Simulation summary

r2SCAN + SOC run on AgCd₂AlTe₄ [I-42m], conduction-band electrons finished: highest power factor over relaxation time (with a coefficient of at least 100 microvolt per K, 900 K) = 7.0 ×10¹⁰ W/(m K² s)
r2SCAN run on Bi2FeAlO6 [R-3], neutral Fe-on-Bi antisite, 40-atom cell, from the pure elements (remark: not the ground state) finished: formation energy = 0.45 eV
r2SCAN run on Sr3Pt2Sn3 [C2/m] finished: width of hyperbolic range = 0.00 eV, mean interband ε2 from 800 to 2500 nm = 33
r2SCAN run on La2Rh4Ge3Sb [P-4m2] finished: states at the Fermi level per eV per atom of its element (Sb 5p) = 0.23
r2SCAN run on Y5AgGa4 [P4/mmm] finished: elastic constant (C11) = 98.2 GPa, elastic constant (C12) = 51.7 GPa, elastic constant (C13) = 58.7 GPa, elastic constant (C33) = 98.7 GPa, elastic constant (C44) = 51.9 GPa, elastic constant (C66) = 49.4 GPa
r2SCAN+rVV10 run on CsRbPdCl4 [Pmmm] finished: volume = 33.7 Å³/atom
r2SCAN run on YPd3Sn2 [P63/mmc] finished: formation energy = -0.77 eV/atom
r2SCAN run on Ba4SbICl4 [Cm], +1% uniaxial strain along [010] finished: lowest optical phonon at the zone centre (negative if imaginary) = 38.28 cm⁻¹, mean electronic relative permittivity = 3.851, long-wavelength refractive index (mean over directions) = 1.962